Calculated properties

crystal; space group; system; functional; remark; result
Hf2NiN; Cmcm; -; r2SCAN; -; "modulus of the nitrogen nuclear quadrupole coupling e²Qq/h 1.26 MHz; highest N NQR frequency 0.986 MHz"
Ca₄Te₃; #166; -; r2SCAN+rVV10; -; computed bandgap in the monolayer limit 0.00 eV
K2Ca(CO3)2; R-3m; holes; r2SCAN+SOC; -; "Seebeck coefficient (1e+18 cm⁻³ doping, 900 K) 783 μV/K; Seebeck coefficient (1e+19 cm⁻³ doping, 900 K) 585 μV/K; Seebeck coefficient (1e+20 cm⁻³ doping, 900 K) 387 μV/K; Seebeck coefficient (1e+21 cm⁻³ doping, 900 K) 196 μV/K"
HfZr₂C₂; #156; -; PET-OMat-S (machine-learned potential); -; lowest optical-branch frequency at the BZ center (negative for an imaginary mode) -30.47 1/cm
Cu2HgCl4; P-42m; -; r2SCAN shifted to the HSE06 gap; -; "n_∞ 2.21; ε_∞ 4.86; index of refraction n for 589 nm light 2.42; long-wavelength birefringence 0.164; Δn at 589 nm 0.480; optical absorption edge at 1 μm⁻¹ (direct transitions only) 1.48 eV"
Ca₂Ni₃; #64; -; r2SCAN; -; maximum ρλ over the transport axes 40.1 ×10⁻¹⁶ Ω m²
WRu₄NiAl₂; #166; -1.2% biaxial strain parallel to (10-10); PBEsol; -; computed electronic band gap 0.00 eV
Zr₂TiNi₂Pd₂As₄; #6; -; r2SCAN; -; "V_zz(Ti) -1.76 ×10²¹ V/m²; EFG asymmetry parameter η at the Ti site 0.59; modulus of the titanium nuclear quadrupole coupling e²Qq/h 10.5 MHz; highest Ti NQR frequency 2.17 MHz"
Ca3GeN3; R-3; -; r2SCAN; -; "ε_∞ 5.89; ionic contribution to the dielectric constant 7.88; refr. index 2.43; n_max − n_min 0.254; sub-bandgap reflectance 0.173; electronic polarisability 16.7 Å³ per formula unit"
Fe₂CoPb; #63; -; r2SCAN; -; heat of formation 0.25 eV per atom
melilite-type Na₂LiBe₂F₇; -; element: F, site: F2; the Bethe-Salpeter equation for an X-ray absorption spectrum (on r2SCAN's bands); at one of F's 3 sites; X-ray absorption cross section at the first maximum of the fluorine K edge from the Bethe–Salpeter equation 1.68 Mb
BaYSn₂; #123; 119Sn Mössbauer spectrum; r2SCAN; -; "Sn IS vs. CaSnO₃ or SnO₂ 2.06 mm/s; ΔE_Q(Sn) -0.75 mm/s; V_zz(Sn) 9.10 ×10²¹ V/m²; EFG asymmetry parameter η at the Sn site 0.00"